{"formula": "Ga2TeSe", "sg": "R3m", "xc": "PET-OMat-S+D3(BJ) (machine-learned potential)", "cell volume V (hexagonal axes) [Å³]": 325.6, "number of formula units Z": 3}
{"formula": "Hf2MoSe3Te3", "sg": "P3m1", "xc": "rev-vdW-DF2", "cell volume V [Å³]": 228.6, "number of atoms in the cell": 9}